Calculations on MnP2O7 (P21/c) with r2SCAN+U yield a pressure coefficient of the band gap dE_g/dP of 71.1 meV/GPa, a computed band-gap deformation potential dE_g/d ln V of -5.90 eV, a normalized volume derivative of the magnetic moment, (V/M)(dM/dV) of 0.27 and a bulk modulus B of 83.0 GPa. Calculations on electrons as charge carriers in 2H-Te2W with r2SCAN+SOC (remark: The undoped crystal's own electrons and holes change the coefficient by 10 μV/K or more up to 10¹⁹ per cm³ at 900 K, and the second set's often at heavier doping and lower temperature too. Those values hang on the gap, and on giving electrons and holes the same relaxation time. r2SCAN usually makes a gap too narrow. HSE06 gives these bands a gap of 0.98 eV) yield a S (300 K, doping 1e+18 cm⁻³) of -584 μV/K, a S (300 K, doping 1e+19 cm⁻³) of -388 μV/K, a S (300 K, doping 1e+20 cm⁻³) of -205 μV/K and a S (300 K, doping 1e+21 cm⁻³) of -66 μV/K. With r2SCAN+rVV10, we obtain for WB2(0001) (P63/mmc) grown on LaPb3(111) (Pm-3m) a work of separation per unit area of 2.64 J/m2, a closest atomic contact across the interface of 2.78 Å and a contact potential of 1.20 eV. Calculations on the point defect Pb_{Nb} in Nb2O5 glass (site-averaged, E_F at VBM, μ from fcc Pb and bcc Nb) with r²SCAN (remark: the same calculation in HSE06 failed its lab check; a learned potential made the glass) yield a formation energy in charge state 0 of 8.75 eV, a formation energy in charge state -1 of 9.24 eV, a formation energy in charge state -2 of 11.17 eV and a formation energy in charge state -3 of 12.45 eV. Calculations on Ru2YZr (P4/mmm) with r²SCAN yield a Bader volume averaged over Y sites of 13.4 Å^3, a Bader volume averaged over Zr sites of 14.0 Å^3 and a Bader volume averaged over Ru sites of 22.9 Å^3. Calculations on Sb4Se7Si (P-3m1) with optB88-vdW yield an atomic volume of 27.4 Å³/atom. With r²SCAN, we obtain for InPdTi6 (Pm-3) a normalized volume derivative of the magnetic moment, (V/M)(dM/dV) of 5.36 and a bulk modulus B of 119 GPa. With r²SCAN, we obtain for Cu2MgSe4Ti (I-42m) a conduction-band Fröhlich electron–phonon coupling constant of 0.476, an e⁻ polaron binding energy of 16 meV, an electron-polaron mass m_pol of 0.87 m_0 and a ⟨ħω_LO⟩ of 33 meV. Calculations on ordered Sn0.5Ge0.5Si2N4 (I-4) with HSE06 (remark: doubtful: two programs disagree under PBEsol) yield a formation enthalpy of -0.70 eV per atom. With RPA on RPBE's orbitals, for r2SCAN's lowest face, we obtain for β-BeO a surface energy in the random phase approximation of 1.04 J/m2. Calculations on Ba2CeF8Na (I-4m2) with r2SCAN+U yield a per-atom electron population of the occupied F(2p) states of 5.6 and a mean energy of the filled fluorine 2p states measured from the valence band edge of -5.14 eV. Calculations on GeS2Y3 (P-3m1) with r²SCAN yield an Im ε_inter at ħω = 3 eV of 6.9 and an Im ε_inter at ħω = 5 eV of 5.8. With r2SCAN+SOC, we obtain for electrons as charge carriers in AgO3Ta (R-3c) a (PF/τ)_max (300 K) of 30 ×10¹⁰ W/(m K² s), a (PF/τ)_max (600 K) of 70 ×10¹⁰ W/(m K² s) and a (PF/τ)_max (900 K) of 100 ×10¹⁰ W/(m K² s). With r²SCAN, we obtain for MgAg2 (Cmcm) a worst-axis ρ_0λ of 10.1 ×10⁻¹⁶ Ω m². Calculations on the neutral point defect Va_{Ni} in BNi2 (I4/mcm) (Ni-rich growth conditions) with r²SCAN yield an unrelaxed E_form of 1.77 eV and a change in total magnetization of 0.0 μ_B. Calculations on AlFe2Ti (P4/mmm) with r²SCAN yield an Im ε_inter at ħω = 3 eV of 17 and an Im ε_inter at ħω = 5 eV of 8.7. With SevenNet-0 (machine-learned potential), we obtain for the neutral point defect B_{i} in LaMg5Y2 (I4/mmm) (40-atom cell, μ_i = μ_i(pure element)) an energy of formation of 0.20 eV. Calculations on NdTb (P-6m2) with r²SCAN yield a theoretical density of 7.27 g/cc and a density of states at the Fermi level of 1.19 per eV per atom. With SevenNet-l3i5+D3(BJ) (machine-learned potential), we obtain for Ca2Cu2ZnO2S2 (I4/mmm) (-1.5% biaxial strain in the (100) plane) an energy relative to the unstrained structure of 3.632 meV/atom and a mean in-plane stress (negative in compression) of -2.840 GPa. Calculations on Sr7Ga16CrTe16Se16 (P2) with HSEsol yield an atomic volume of 29.4 Å³/atom. Calculations on C10H18N2S2 (C2/c) with r2SCAN+rVV10 shifted to the HSE06 gap yield a computed excess of the optical onset over the energy gap of 0.10 eV, a direct absorption edge (α = 10 μm⁻¹) of 3.72 eV, a direct optical absorption coefficient α at λ = 589 nm of 0.00 per μm and a photovoltaic efficiency limit of a 0.5 μm film from direct optical transitions of 7.2 %. Calculations on AgH2KRb4Te2 (I4/mmm) with GGA-PBEsol yield an orientationally averaged effective hole mass (harmonic average) of 0.512 m_0, a modulus of rigidity (Hill average) of 10.80 GPa, a VRH Young's modulus of 26.77 GPa, a largest normal-mode wavenumber at the simulation cell's Brillouin-zone center of 1369 cm⁻¹, a Voigt-Reuss-Hill Poisson ratio ν_VRH of 0.239 and an isotropic aggregate V_P of 2.778 km/s. With r2SCAN+rVV10, we obtain for CsGaH (C2/m) a computed electronic band gap of a single layer of 0.00 eV. Calculations on amorphous Si75B25 oxynitride with 51% N with r2SCAN+rVV10 (remark: a learned potential made the glass) yield a longitudinal acoustic velocity of 8.04 km/s and a S-wave velocity of 4.66 km/s.